Simulation summary

We ran r²SCAN on SrScPt2 (R-3m) and found that its electronic density of states at the Fermi level N(EF) is 0.49 per eV per atom. When cubic antiperovskite Sr3PbO is calculated with r²SCAN, the formation energy is -1.67 eV atom⁻¹. We ran r2SCAN+rVV10 on SrSn4Se8 (R-3m) (at 300 K) and found that its third-order force as a percentage of the second-order force for classical thermal displacements is 23, its percent of heat-carrying phonon scattering due to four-phonon processes is 6 and its coherence contribution to lattice thermal conductivity in percent is 16. When ZnMn3O6 (P2_1/c) is calculated with HSE06, the maximum absolute local magnetic moment on Mn (atomic-sphere integration) is 3.34 Bohr magnetons. We ran HSE06 on an Al–N defect pair (Al(La)–N(O)) in hexagonal La2O3 (P-3m1) (remark: Al_La–N_O(+5) may not be converged) and found that its transition level ε(5+/4+) measured from the VBM is 1.37 eV and its transition level ε(5+/4+) measured down from the CBM is 3.93 eV. We ran r²SCAN on the Re2C (20-23) surface (P6_3/mmc) and found that its work function φ is 4.95 eV. We ran r2SCAN+U on Cs2Cu2IrO6 (R-3m) and found that its real part ε1 of the complex permittivity for 633 nm light is 0.39 and its imaginary permittivity ε″ at 633 nm is 3.7. We ran SevenNet-l3i5 (machine-learned potential) on GaGeBi2 (Fm-3m) (remark: without LO-TO splitting) and found that its highest-frequency Γ mode without LO–TO splitting is 78 cm⁻¹. When hexagonal Pd2Ge(11-21) covered by tetragonal Sn(100) is calculated with r2SCAN+rVV10, the work per unit area to separate the interface into two free surfaces is 1.70 J m-2, the minimum interfacial distance is 2.68 Å and the contact potential difference Φ(Sn) − Φ(Pd2Ge) is -0.743 eV. When Li2CoMn3O8 (R-3m) is calculated with r2SCAN+U, the formation energy is -1.94 eV atom⁻¹. We ran r²SCAN on Sc3Cu2 (P4/mmm) and found that its Sc 3d projected DOS at the Fermi level (states/eV per Sc atom) is 0.78 and its Cu 3d projected DOS at the Fermi level (states/eV per Cu atom) is 0.095. We ran r²SCAN on Zn2In2Ga15 (R-3m) and found that its Zn 3d projected DOS at the Fermi level (states/eV per Zn atom) is 0.011, its In 5s projected DOS at the Fermi level (states/eV per In atom) is 0.14, its In 5p projected DOS at the Fermi level (states/eV per In atom) is 0.30, its Ga 4s projected DOS at the Fermi level (states/eV per Ga atom) is 0.094 and its Ga 4p projected DOS at the Fermi level (states/eV per Ga atom) is 0.32. We ran r²SCAN on iridium-193 Mössbauer spectra of Ir6In5B2 (P-62m) and found that its Ir isomer shift relative to Ir metal is -0.44 mm/s. When MgTiPt2 (P4/mmm) is calculated with r²SCAN (remark: the magnetic order is undecided), the net magnetic moment μ is 0.00 Bohr magnetons per atom. We ran r²SCAN on a neutral native Mg interstitial in CaMgZn2Al (I-4m2) (25 atoms/cell) and found that its average DOS within approximately ±0.4 eV of the Fermi level is 0.406 states/eV per atom. When SmAgO3 (Pm-3m) is calculated with PET-OMat-S (machine-learned potential), the polycrystalline P-wave velocity is 5.199 km/s, the shear sound speed (polycrystalline) is 2.312 km/s and the elastic-constant Debye temperature TD is 327.6 K.